First-principles data

Compound & Method & Sheet-induced vacuum level shift [eV] \\
\hline
1L ZrS3 supported on Zn(10-10) & r²SCAN+rVV10 & 0.368 \\